DFT results

| Formula | Space group | System | Functional | Remark | Result |
|---|---|---|---|---|---|
| tetragonal AgCu2AsS4 | I-42m, no. 121 | holes | r²SCAN + SOC | The undoped crystal's own electrons and holes change the coefficient by 10 μV/K or more up to 10¹⁹ per cm³ at 600 K and up to 10²⁰ at 900 K, and the second set's often at heavier doping and lower temperature too. Those values hang on the gap, and on giving electrons and holes the same relaxation time. r2SCAN usually makes a gap too narrow. HSE06 gives these bands a gap of 1.21 eV | highest power factor over relaxation time (with a coefficient of at least 100 microvolt per K, 300 K) 16 ×10¹⁰ W/(m K² s) |
| tetragonal GaGe2Sb | I-42d, no. 122 | - | GGA-PBEsol | without LO-TO splitting | highest zone-center phonon frequency 269 cm⁻¹ |